With r²SCAN, we obtain for In3Al2N4As (Imm2) a theoretical density of 5.704 g cm⁻³, an average nearest-neighbor distance of 2.077 Å, an a-axis lattice constant of 3.425 Å, a lattice constant b of 3.579 Å, a unit-cell parameter c of 25.14 Å and an average nearest-neighbor distance at the 4-coordinate N site of 2.094 Å.

With r²SCAN+rVV10, we obtain for amorphous Zr0.36Ti0.27Hf0.22Y0.15O1.925 (remark: a learned potential made the glass) a mass per unit volume of 5.89 g cm⁻³.

Calculations on Mn2Mo3Pt2Ni3 (P4/mmm) with GGA-PBEsol yield a theoretical density of 12.13 g cm⁻³, an average nearest-neighbor distance of 2.587 Å, an a-axis lattice constant of 2.670 Å, a unit-cell parameter c of 18.51 Å and an average nearest-neighbor distance at the 12-coordinate Mo site of 2.670 Å.

With r²SCAN, we obtain for SrAl2Si3S10 (P4/mcc) a theoretical density of 2.20 g cm⁻³, an energy relative to the most stable decomposition products of 30 meV per atom and a cohesive energy Ec of 4.43 eV/atom.